First-principles data

## SrPd2 (space group P63/mmc)
r2SCAN results
colour CIELAB (L*): 77
colour CIELAB (a*): 0.00
colour CIELAB (b*): 2
colour CIELAB (C*): 2

## PtRhSe4 (space group C2/m, no. 12)
r²SCAN+rVV10 results
colour CIELAB (L*): 76
colour CIELAB (a*): 0.00
colour CIELAB (b*): -4
colour CIELAB (C*): 4